RhTa₃S₆ in No. 182
functional: r²SCAN
remark: metallic, and in good metals electrons carry most of the heat
K/G: 1.45
longitudinal elastic wave velocity (vl): 5.13 km s⁻¹
shear sound velocity: 3.07 km s⁻¹
average acoustic velocity: 3.40 km s⁻¹
θD: 391 K
minimum lattice thermal conductivity: 0.94 W m-1 K-1

Sc₂PbB₃ in No. 164
functional: r2SCAN+rVV10
theoretical density: 6.55 g cm⁻³
decomposition energy ΔEd (compound minus competing phases): 86 meV/atom
cohesive energy (E_coh): 5.77 eV/atom
D(EF): 0.41 per eV per atom

PtGaSb in F-43m
functional: r²SCAN
interband ε2 at 3 eV: 19
interband ε2 at 5 eV: 7.9

TlSn₂Te₃ in No. 71
functional: r2SCAN+rVV10
density of states at the Fermi energy including spin-orbit interaction: 0.48 per eV per atom

MgF₂(101)/NbBO₄(110) interface
functional: r2SCAN+rVV10
work of separation: 1.47 J/m^2
minimum distance across the interface d_min: 1.95 Å

AuZnGa in No. 216, 197Au Mössbauer spectrum
functional: r²SCAN
Au Mössbauer ΔEQ: 0.00 mm/s

Li₅GeP₃ in No. 14
functional: r²SCAN
EFG tensor eigenvalue Vzz for Ge: 3.55 ×10²¹ V/m²
quadrupole asymmetry parameter for germanium: 1
absolute value of the nuclear quadrupole coupling constant of germanium: 16.8 MHz
frequency of the uppermost Ge NQR line: 2.56 MHz

Ba₂Sr₂Ca₃ in No. 2
functional: r²SCAN
minimum Ba–Ca interatomic distance: 4.03 Å
minimum Sr–Ca interatomic distance: 4.03 Å

MgHgTe₂ in No. 160
functional: AMSET without the carriers' screening of phonons (r2SCAN's bands fitted to HSE06's, with spin-orbit coupling)
polar optical phonon (POP) fraction of intrinsic electron scattering at 300 K: 98 %
ratio of the maximum n-type power factor along the best axis to the worst-axis power factor at the same carrier concentration (AMSET, 300 K): 1.8
maximum n-type power factor along the best axis at 300 K (AMSET): 3.1 μW/(cm K²)
σ (AMSET, ne = 10¹⁹ cm⁻³, T = 300 K): 542 S/cm
electron drift mobility μ computed using AMSET at a carrier density of 10¹⁹ cm⁻³ and 300 K: 339 cm2/V·s

Sr₆LiMgIn₄ in No. 12, -0.5% uniaxial strain parallel to [100]
functional: HISS
density of electronic states g(E) within roughly 0.4 eV on either side of the Fermi level: 0.590 states/eV per atom

β-Ga₂O₃ in No. 12, (In_Ga + Be_Ga) complex
functional: HSE
(+1/0) level relative to the valence band maximum: 0.56 eV
(+1/0) level's depth below the conduction band minimum: 3.62 eV
(0/−1) level relative to the valence band maximum: 1.16 eV
(0/−1) level's depth below the conduction band minimum: 3.02 eV

ZrAuAl in No. 216
functional: PET-OMat-S (machine-learned potential)
V/N: 21 Å3/atom

(100) SiTe₃ surface in No. 62, outermost layer 2 Te, subsurface Te
functional: r2SCAN+rVV10
average surface stress (fxx + fyy)/2 (positive in tension): 0.3 N/m

GdOsIrSi₂ in No. 119
functional: HSE
calculated E_gap: 0.0 eV

Eu₃Ga₈ in No. 71
functional: r²SCAN
N(EF): 0.59 per eV per atom

Sc2Pd9In in P4/mmm
functional: r²SCAN
average Bader charge of Sc: 1.66 e
average Bader charge of Pd: -0.46 e
average Bader charge of In: 0.83 e

Rb₃Sc₂CrTe₆ in No. 12
functional: r2SCAN+rVV10 shifted to the HSE06 gap
RI (λ = 589 nm, ⊥ ab plane): 2.91
refractive index at 589 nm for light polarized along b: 3.50
refractive index for 589 nm light polarised parallel to the a-axis: 3.51

α-MoO₃ in No. 62, V_O, 4c site (0.23, 0.25, 0.03)
functional: HSE
remark: further charges may be stable
zero-phonon line (ZPL) for hole capture at q = +1: 2.09 eV
relaxation energy E_rel (hole capture, initial charge +1): 0.53 eV
⟨ħω⟩ (h⁺ capture, initial q = +1): 93 meV
lower-bound estimate of the Huang–Rhys parameter S for hole trapping in charge state +1: 5.7
classical activation barrier to radiationless hole capture at a centre of charge +1: 1.14 eV
PL band maximum ħω_max for radiative capture of a VBM hole in charge state +1: 1.56 eV

hcp Re
functional: r²SCAN
electron-phonon resistivity at 300 K: 15 uOhm cm
observed: resistivity = 19 μΩ cm (hcp, 293 K)

ScAlCO in No. 186, p-type conduction
functional: HSE06 with spin–orbit coupling
Seebeck coefficient at 300 K and a carrier concentration of 1e+18 cm⁻³: 569 μV K⁻¹
Seebeck coefficient at 300 K and a carrier concentration of 1e+19 cm⁻³: 372 μV K⁻¹
Seebeck coefficient at 300 K and a carrier concentration of 1e+20 cm⁻³: 184 μV K⁻¹
Seebeck coefficient at 300 K and a carrier concentration of 1e+21 cm⁻³: 62 μV K⁻¹

Lu2FeGa8 in P4/mmm
functional: r²SCAN
unscreened plasma frequency: 3.76 eV
root mean square (RMS) electron velocity on the Fermi surface: 5.41 ×10⁵ m/s
ρ0 × λ: 20.4 ×10⁻¹⁶ Ω m²
min. plasma freq.: 3.70 eV
maximum plasma energy ħω_p: 3.79 eV
product of resistivity and electron mean free path along the most favourable axis: 20.1 ×10⁻¹⁶ Ω m²

Ce₂MnCoSb₂O₂ in No. 6
functional: r²SCAN
magnitude of ms(Ce) with SOC: 0.77 μ_B
magnitude of ms(Mn) with SOC: 3.87 μ_B
magnitude of ms(Co) with SOC: 1.90 μ_B

WTlOBr₄ in No. 12, ε_biax = +0.8% in the (100) plane
functional: rVV10
lowest zone-centre optic mode frequency (negative when imaginary): 26.56 cm^-1

Zn2VN3 in Cmc21, (100) surface
functional: the study of adsorption in HSE06 (starting from r2SCAN+rVV10's structures)
ΔE_ads(CO) at the HSE06 level: -0.35 eV